First-principles data

When P6/mmm ScB2(10-11) on Pnma SrSnO3(001) is calculated with r2SCAN+rVV10, the shortest distance across the interface is 1.43 Å and the interface dipole is -0.45 eV.

We ran r2SCAN+rVV10 on a HfO2(010) [Pbca]/Sc4C3(100) stack and found that its shortest distance across the interface is 1.98 Å.

We ran r2SCAN+rVV10 on a Cr2AlC(0001)/SnO(001) stack and found that its shortest distance across the interface is 2.51 Å and its interface dipole is 0.703 eV.

When a TiGe2(010)/Ba3V2O8(0001) stack is calculated with r2SCAN+rVV10, the shortest distance across the interface is 3.32 Å and the interface dipole is 1.23 eV.

When a W2C(101)/MnTe(0001) stack is calculated with r2SCAN+rVV10, the shortest distance across the interface is 2.07 Å and the interface dipole is -0.85 eV.

When an Al(100)/SrZn2P2(10-11) stack is calculated with r2SCAN+rVV10, the shortest distance across the interface is 2.48 Å and the interface dipole is 0.816 eV.

We ran r2SCAN+rVV10 on a PrCd(110)/Ca3VN3(001) stack and found that its shortest distance across the interface is 2.50 Å and its interface dipole is 0.687 eV.

We ran r2SCAN+rVV10 on a TiAlN2(001) [rock salt (100)]/ZnSnAs2(100) stack and found that its shortest distance across the interface is 2.17 Å and its interface dipole is -2.52 eV.

We ran r2SCAN+rVV10 on Pm-3m FeRh(110) on I-42d CdSnAs2(110) and found that its shortest distance across the interface is 2.45 Å and its interface dipole is 0.33 eV.

When Fm-3m Co2FeGa(111) on P-3m1 HfS2(0001) is calculated with r2SCAN+rVV10, the shortest distance across the interface is 2.12 Å and the interface dipole is -0.84 eV.

When a CuAl(001)/KMnF3(100) stack is calculated with r2SCAN+rVV10, the shortest distance across the interface is 1.83 Å and the interface dipole is 1.39 eV.

When a TaN(11-20) [P-62m]/NaBr(100) stack is calculated with r2SCAN+rVV10, the shortest distance across the interface is 3.32 Å.

We ran r2SCAN+rVV10 on an Ag(100)/Rb2HgO2(001) stack and found that its shortest distance across the interface is 3.84 Å and its interface dipole is 1.44 eV.

When an Ir2P(100)/Ba3V2O8(01-12) stack, lattice match 2 is calculated with r2SCAN+rVV10, the shortest distance across the interface is 2.05 Å and the interface dipole is 2.07 eV.

When an Ag(111)/Ba3SiO5(112) stack is calculated with r2SCAN+rVV10, the shortest distance across the interface is 2.38 Å and the interface dipole is 1.98 eV.

When Pm-3m HfRu(110) on Cmcm YBO3(100) is calculated with r2SCAN+rVV10, the shortest distance across the interface is 2.32 Å and the interface dipole is 2.42 eV.